Crystal, Space group, Theory, Refractive index at 589 nm (along a), Refractive index at 589 nm (along b), Refractive index at 589 nm (along c)
RbSm2CuS4, Cmcm, r2SCAN shifted to the HSE06 gap, 2.55, 2.44, 2.63